{"compound": "infinite-layer SrCuO2", "space_group": "P4/mmm", "method": "mBEEF", "conventional cell volume (4 atoms) [Å³]": 54.07}